an AlSb/GaSb heterostructure grown on GaP₀.₁₈₇₅Sb₀.₈₁₂₅(001) was studied in HSE06+SOC, where its electron barrier from the first layer into the second equals -0.102 eV, its hole barrier from the first layer into the second equals -0.456 eV, its calculated first layer's gap equals 1.25 eV and its calculated second layer's gap equals 0.690 eV. In the lab, the interface of GaSb with AlSb shows a conduction band offset of 0.487 eV (AlSb's edge is the higher, 300 K) and a valence band offset of 0.4 eV (in size, superlattice, photoemission).
NiPtSbO₆ (space group P4₂nm) was studied in r²SCAN+U, where its mean Bader basin volume (Ni) equals 8.3 Å³, its mean Bader basin volume (Pt) equals 11.8 Å³, its mean Bader basin volume (Sb) equals 9.2 Å³ and its mean Bader basin volume (O) equals 11.5 Å³.
Within PBEsol+SOC, Hf₃Te₂ (space group I4/mmm) is found to have a phonon energy below which half of the resistivity at 77 K lies of 6.3 meV.
Within r²SCAN+rVV10, C₂₀H₁₅FN₂O₂ (space group P-1) is found to have a formation energy of -0.1 eV/atom.